TiW4 in I4/m by r2SCAN+rVV10 -> unit cell volume (Z = 2) 157.2 Å³
Al<sub>6</sub>RhIrW<sub>4</sub> in No. 164 by PET-OMAD-S (machine-learned potential) -> unit cell volume (12 atoms) 171.0 Å³
AlGa<sub>2</sub>N<sub>3</sub> in No. 156 by PBE -> unit cell volume 68.34 Å³, number of atoms in the cell 6
BaAs2B2O7 in R32 by PBEsol -> unit cell volume (hexagonal axes, 36 atoms) 458.9 Å³, volume per atom 12.75 Å³
Al<sub>2</sub>ZnIr<sub>2</sub>NiZr<sub>3</sub> in No. 38 by r2SCAN -> unit cell volume 300.6 Å³, number of formula units Z 2
AlAgPtCu in No. 216 by LAK -> unit cell volume 246.5 Å³, number of formula units Z 4, volume per atom 15.41 Å³
La2RuCuSb4 in P-4m2 by PBE -> unit cell volume 203.9 Å³, number of formula units Z 1
CrHfCN in P4/mmm by MACE-MPA-0 (machine-learned potential) -> unit cell volume (4 atoms) 41.40 Å³, volume per atom 10.35 Å³
Al<sub>6</sub>ZnCu<sub>2</sub>Ti<sub>3</sub> in No. 123 by r2SCAN+rVV10 -> unit cell volume 174.6 Å³, number of atoms in the cell 12
Al<sub>2</sub>PSb in No. 160 by PET-OMat-S (machine-learned potential) -> unit cell volume (hexagonal axes, 12 atoms) 303.3 Å³, volume per atom 25.27 Å³
Ag<sub>7</sub>Ir in No. 225 by SevenNet-l3i5 (machine-learned potential) -> unit cell volume (Z = 4) 566.2 Å³
Cr<sub>4</sub>NbTa<sub>11</sub> in No. 221 by PBEsol -> unit cell volume 256.5 Å³, number of formula units Z 1, volume per atom 16.03 Å³